Computed values

1. SrFe2AsN (Cmcm): r2SCAN meta-GGA cell volume 311.2 Å³, number of formula units Z 4, volume per atom 15.56 Å³
2. Mg2AgH5 (Cmcm): r2SCAN meta-GGA cell volume (Z = 4) 346.4 Å³
3. ZnAlON (Pca2_1): r2SCANh cell volume 175.2 Å³, number of formula units Z 4
4. MgNi2Cl6 (C2/m): r2SCAN+rVV10 cell volume 368.4 Å³, number of formula units Z 2
5. CoAgCu2 (P4/mmm): GGA-PBE cell volume (Z = 1) 53.10 Å³, volume per atom 13.28 Å³
6. NbS (P-6m2): PET-OMat-S (machine-learned potential) cell volume 31.70 Å³, number of formula units Z 1
7. MnRu2Se5 (Cmc2_1): r2SCAN+rVV10 cell volume 590.7 Å³, number of formula units Z 4, volume per atom 18.46 Å³
8. GdYO2F2 (C2/m): SevenNet-0 (machine-learned potential) cell volume (Z = 4) 332.3 Å³
9. GaAl2As3 (P3m1): GGA-PBEsol cell volume (12 atoms) 275.8 Å³
10. C7H4F2Se (P2_1/m): HSE06+D3 cell volume 391.2 Å³, number of atoms in the cell 28, volume per atom 13.97 Å³
11. Ge3Si3N8 (R-3m): PET-MAD-S 1.6 (machine-learned potential) cell volume (hexagonal axes, 42 atoms) 379.4 Å³
12. MgCd2HgTe4 (I-42m): r2SCAN meta-GGA cell volume 558.8 Å³, number of atoms in the cell 16
13. HfTaW2Ge2 (P4mm): r2SCAN meta-GGA cell volume 100.8 Å³, number of formula units Z 1, volume per atom 16.80 Å³
14. EuTiO3 (Pm-3m): r2SCAN meta-GGA cell volume (Z = 1) 59.30 Å³
15. Ir3In (Pm-3m): MACE-MPA-0 (machine-learned potential) cell volume (4 atoms) 63.17 Å³
16. La2ScInN4 (P4/mmm): vdW-DF3-opt1 cell volume 124.6 Å³, number of formula units Z 1, volume per atom 15.57 Å³